crystal & symmetry & theory & result \\
\hline
MgLaAl$_{2}$ & P4/mmm, #123 & optB88-vdW & unit cell volume 96.46 Å³; number of formula units Z 1; volume per atom 24.11 Å³ \\
Zr6C & P-31m & LDA & cell volume V (7 atoms) 139.7 Å³ \\